DFT (r2SCAN) run on SrYMgTaO6 (P21) finished: cell volume V = 244.4 Å³, number of formula units Z = 2
DFT (r2SCAN) run on In5 Pr1 Pt3 (Amm2) finished: cell volume V (Z = 2) = 386.3 Å³
N12 run on Cd3 Mg1 S1 Te3 (P3m1) finished: cell volume V = 251.1 Å³, number of formula units Z = 1
PBE0 run on lithium hexafluoroplumbate(IV) (P-31m) finished: cell volume V (9 atoms) = 103.1 Å³, volume per atom = 11.46 Å³
DFT-PBEsol run on Ag1 Al1 Mg2 S4 (Aem2) finished: cell volume V = 692.9 Å³, number of formula units Z = 4
HISS run on Ba4 Mg1 Zn1 (P4/mmm) finished: cell volume V = 287.8 Å³, number of formula units Z = 1
r²SCAN+rVV10 run on Li3 O3 Sc1 (Pm-3m) finished: cell volume V = 72.10 Å³, number of formula units Z = 1
DFT (r2SCAN) run on As2 Ce1 Gd1 Ni2 (P-3m1) finished: cell volume V = 114.0 Å³, number of formula units Z = 1
PET-OMat-S (machine-learned potential) run on Co1 Ge2 Pt1 Si2 (R-3m) finished: cell volume V (hexagonal axes) = 281.8 Å³, number of atoms in the cell = 18
DFT (r2SCAN) run on PtGe2 (P-1) finished: cell volume V (6 atoms) = 107.5 Å³, volume per atom = 17.92 Å³
r²SCAN+U run on NiSnGe2O7 (P1) finished: cell volume V = 131.8 Å³, number of atoms in the cell = 11
DFT (r2SCAN) run on K2HgO2 (I4/mmm) finished: cell volume V (10 atoms) = 212.0 Å³
DFT-PBE run on rock-salt SnS (Fm-3m) finished: cell volume V (Z = 4) = 199.5 Å³
DFT (r2SCAN) run on Al5 Nb1 Ti2 (I4/mmm) finished: cell volume V = 253.9 Å³, number of formula units Z = 2
DFT (r2SCAN) run on C1 N5 V5 Zr1 (P3m1) finished: cell volume V (Z = 1) = 110.1 Å³, volume per atom = 9.175 Å³
r²SCAN+D3(BJ) run on magnesium germanium nitride (P-6m2) finished: cell volume V = 43.22 Å³, number of atoms in the cell = 4
MACE-MPA-0 (machine-learned potential) run on Cd1 In2 O6 Sn1 (P-6m2) finished: cell volume V = 144.5 Å³, number of atoms in the cell = 10
DFT (r2SCAN) run on Hf2Ti5N9 (C2/m) finished: cell volume V (32 atoms) = 326.7 Å³
DFT (r2SCAN) run on RhNi5Al6 (P4/mmm) finished: cell volume V = 143.9 Å³, number of atoms in the cell = 12
DFT (r2SCAN) run on Bi2 Lu3 P1 (P-3m1) finished: cell volume V (Z = 1) = 159.7 Å³, volume per atom = 26.61 Å³
DFT (r2SCAN) run on Nb5CuSn3 (P63/mcm) finished: cell volume V (Z = 2) = 330.1 Å³
r²SCAN+rVV10 run on sodium sulfhydrate (P2_1/m) finished: cell volume V = 99.54 Å³, number of atoms in the cell = 6
DFT-PBEsol run on Ti3ZrBi2P2 (P3m1) finished: cell volume V = 152.1 Å³, number of atoms in the cell = 8
r²SCAN+U run on Ca2 O7 Ru2 (Fd-3m) finished: cell volume V = 1063 Å³, number of atoms in the cell = 88, volume per atom = 12.08 Å³
r²SCAN+rVV10 run on KAsO2 (Pbcm) finished: cell volume V = 277.4 Å³, number of atoms in the cell = 16, volume per atom = 17.34 Å³
r²SCAN+rVV10 run on Ge1 S1 Se1 (Ima2) finished: cell volume V = 331.9 Å³, number of atoms in the cell = 12
DFT (r2SCAN) run on InSi2 (R-3m) finished: cell volume V (hexagonal axes, Z = 3) = 191.1 Å³
HSE06+D3 run on CuGaSnS4 (Imma) finished: cell volume V (Z = 4) = 520.8 Å³, volume per atom = 18.60 Å³
DFT-PBEsol run on Bi2 K1 (Fd-3m) finished: cell volume V = 843.9 Å³, number of atoms in the cell = 24, volume per atom = 35.16 Å³
r²SCAN+rVV10 run on Cu1 H12 N2 O6 Sn1 (P-1) finished: cell volume V (Z = 1) = 166.1 Å³, volume per atom = 7.550 Å³
DFT (r2SCAN) run on Hf2 N5 Y3 (C2/m) finished: cell volume V = 263.8 Å³, number of formula units Z = 2, volume per atom = 13.19 Å³
DFT-PBE run on Mn1 Pd1 (R-3m) (remark: not the ground state) finished: cell volume V (hexagonal axes) = 91.29 Å³, number of atoms in the cell = 6